When ZrGe (P6_3/mmc) is calculated with GGA-PBEsol, the cell volume V is 83.19 Å³ and the number of atoms in the cell is 4.
When CaPbI4 (P2/m) is calculated with PBEsol+D3(BJ), the unit-cell volume (6 atoms) is 219.8 Å³.
When ZrSnTe4 (I-4) is calculated with GGA-PBEsol, the volume of the conventional unit cell is 432.2 Å³, the number of atoms in the cell is 12 and the volume per atom is 36.02 Å³.
When HfRhPdAg (Pmmm) is calculated with GGA-PBEsol, the cell volume (Z = 1) is 62.62 Å³.
We ran r2SCAN+rVV10 on ZnTiSb2O6 (R3) and found that its unit cell volume (hexagonal axes, Z = 3) is 395.1 Å³.
We ran PET-OMat-S (machine-learned potential) on Rh8Ge (I4/mmm) and found that its unit cell volume (18 atoms) is 254.2 Å³.
We ran GGA-PBEsol on Ti2CSi (R-3m) and found that its cell volume (hexagonal axes, 12 atoms) is 153.2 Å³.
When TiVO3 (R32) is calculated with r2SCAN+U, the unit cell volume (hexagonal axes, Z = 6) is 311.4 Å³.
We ran PET-OMAD-S+D3(BJ) (machine-learned potential) on MgCaO2 (Pmmn) and found that its unit cell volume (8 atoms) is 89.22 Å³ and its volume per atom is 11.15 Å³.
When BAlSb2 (R3m) is calculated with GGA-PBE, the unit cell volume (hexagonal axes, Z = 3) is 289.7 Å³.
When Y4CoSc3W4O24 (P1) is calculated with r2SCAN+rVV10, the volume of the conventional unit cell is 422.3 Å³ and the number of formula units Z is 1.
When NaSrTeI (R3m) is calculated with WC, the cell volume (hexagonal axes) is 430.9 Å³ and the number of atoms in the cell is 12.